{"compound": "Cs2Pm2PaSe6", "space_group": "C2/m", "method": "r²SCAN+rVV10", "remark": "4f levels left out", "computed minimum direct band gap [eV]": 0.71, "computed Eg (with SOC) [eV]": 0.60}
{"compound": "Sc2SiO4(CO3)", "space_group": "P-1", "method": "HSE06 hybrid DFT", "computed minimum direct band gap [eV]": 5.96, "computed Eg (with SOC) [eV]": 5.81}
{"compound": "CsTiSbO4", "space_group": "P2_1/m", "method": "HSE06 hybrid DFT", "computed minimum direct band gap [eV]": 4.41, "computed Eg (with SOC) [eV]": 4.32, "computed min. direct gap (incl. SOC) [eV]": 4.41}
{"compound": "C6H22BiCl6N3O", "space_group": "P-1", "method": "r²SCAN+rVV10", "computed minimum direct band gap [eV]": 4.34, "computed Eg (with SOC) [eV]": 3.25}
{"compound": "orthorhombic perovskite BiInO3", "space_group": "Pna2_1", "method": "HSE06 hybrid DFT", "computed minimum direct band gap [eV]": 4.37, "theoretical density [g/cm^3]": 8.71, "formation energy with respect to competing phases [meV/atom]": 44}
{"compound": "YZr3O3N3", "space_group": "I2_13", "method": "HSE06 hybrid DFT", "computed minimum direct band gap [eV]": 3.72, "computed Eg (with SOC) [eV]": 3.40}
{"compound": "Cd(OH)2", "space_group": "P-3m1", "method": "r²SCAN+D4", "computed minimum direct band gap [eV]": 2.67}
{"compound": "C15H16INO3", "space_group": "P2_1", "method": "r²SCAN+rVV10", "computed minimum direct band gap [eV]": 4.12, "computed Eg (with SOC) [eV]": 3.89}
{"compound": "Ce3GeO8", "space_group": "I-42m", "method": "HSE06 hybrid DFT", "computed minimum direct band gap [eV]": 3.41, "computed Eg (with SOC) [eV]": 3.26}
{"compound": "Sr2NI", "space_group": "P6_3/mmc", "method": "HSE06 hybrid DFT", "computed minimum direct band gap [eV]": 2.97, "computed Eg (with SOC) [eV]": 2.82, "computed min. direct gap (incl. SOC) [eV]": 2.95}
{"compound": "Ba5In2Se6", "space_group": "R-3m", "method": "HSE06 hybrid DFT", "computed minimum direct band gap [eV]": 1.95}
{"compound": "VW6O12", "space_group": "R-3", "method": "HSE06 hybrid DFT", "computed minimum direct band gap [eV]": 1.02}
{"compound": "SrHgO2", "space_group": "R-3m", "method": "HSE06 hybrid DFT", "computed minimum direct band gap [eV]": 4.23, "computed Eg (with SOC) [eV]": 3.95, "computed min. direct gap (incl. SOC) [eV]": 4.16}
{"compound": "K2Ir(IO3)6", "space_group": "R-3", "method": "HSE06 hybrid DFT", "computed minimum direct band gap [eV]": 1.79}
{"compound": "SrAg2SiSe3S", "space_group": "P1", "method": "HSE06 hybrid DFT", "computed minimum direct band gap [eV]": 1.53, "computed Eg (with SOC) [eV]": 1.14}
{"compound": "CsMnH3", "space_group": "R-3m", "method": "HSE06 hybrid DFT", "computed minimum direct band gap [eV]": 2.03, "computed Eg (with SOC) [eV]": 2.03}